Simulation summary

DFT (r2SCAN) run on V2Ru3Si (Cmmm) finished: volume of the unit cell = 312.7 Å³, number of formula units Z = 4
hybrid DFT (HSE06) run on CaSnF6 (Fm-3m) finished: volume of the unit cell (Z = 4) = 606.2 Å³, volume per atom = 18.94 Å³
DFT (PBEsol) run on RhNi3 (Pm-3m) finished: volume of the unit cell (4 atoms) = 45.15 Å³
DFT (PBEsol) run on copper germanide (I4/mmm) finished: volume of the unit cell (Z = 2) = 97.75 Å³
DFT (PBEsol) run on AlCu (Cmmm) finished: volume of the unit cell (Z = 2) = 53.79 Å³, volume per atom = 13.45 Å³
BLYP run on CrMn3O6 (R3) finished: volume of the unit cell (hexagonal axes, 30 atoms) = 309.1 Å³
r2SCAN+rVV10 run on PdAu2F8 (C2/m) finished: volume of the unit cell = 311.5 Å³, number of atoms in the cell = 22
WC run on NaLuSb2O6 (R3) (remark: doubtful: it relaxed to a cell whose proportions differ from the given one's by over 8%) finished: volume of the unit cell (hexagonal axes) = 418.8 Å³, number of atoms in the cell = 30
DFT (r2SCAN) run on Sc6AuAl5 (Cmmm) finished: volume of the unit cell = 465.1 Å³, number of atoms in the cell = 24, volume per atom = 19.38 Å³
DFT (r2SCAN) run on MgLa2NiIn (P4/mmm) finished: volume of the unit cell = 140.4 Å³, number of formula units Z = 1, volume per atom = 28.08 Å³
BEEF-vdW run on SnAs2Te4 (C2/m) finished: volume of the unit cell (Z = 2) = 434.6 Å³
DFT (PBE) run on rock-salt zirconium nitride (Fm-3m) finished: volume of the unit cell (Z = 4) = 97.10 Å³
DFT (r2SCAN) run on MgIn2Ga (R3m) finished: volume of the unit cell (hexagonal axes) = 874.1 Å³, number of formula units Z = 9
hybrid DFT (HSE06) run on Pb4SbSe2Br (I4/mmm) finished: volume of the unit cell = 504.5 Å³, number of formula units Z = 2
r2SCAN+rVV10 run on niobium oxide diiodide (C2) finished: volume of the unit cell = 434.0 Å³, number of formula units Z = 4
PET-MAD-S 1.6 (machine-learned potential) run on ZB gallium arsenide finished: volume of the unit cell = 182.6 Å³, number of formula units Z = 4
DFT (PBEsol) run on ordered Cd0.5Mg0.25Zn0.25Te (Amm2) finished: volume of the unit cell = 517.6 Å³, number of atoms in the cell = 16
r2SCAN+D4 run on Bi2O2Se (C2/m) finished: volume of the unit cell = 421.4 Å³, number of atoms in the cell = 20
r2SCAN+rVV10 run on NaCl-type lanthanum monotelluride finished: volume of the unit cell (8 atoms) = 269.8 Å³, volume per atom = 33.73 Å³
r2SCAN+rVV10 run on Ag5Cd8 (I-43m) finished: volume of the unit cell (52 atoms) = 982.8 Å³
hybrid DFT (HSE06) run on Ba2Ni3PdP8 (P-4m2) finished: volume of the unit cell (Z = 1) = 251.0 Å³
LC-ωPBE run on ScNbS4 (C2/m) finished: volume of the unit cell (Z = 4) = 584.1 Å³, volume per atom = 24.34 Å³
r2SCAN+rVV10 run on Nb3AsP2 (C2) finished: volume of the unit cell = 393.3 Å³, number of atoms in the cell = 24, volume per atom = 16.39 Å³
DFT (PBE) run on Ag2TaNbO6 (R-3) finished: volume of the unit cell (hexagonal axes) = 372.6 Å³, number of formula units Z = 3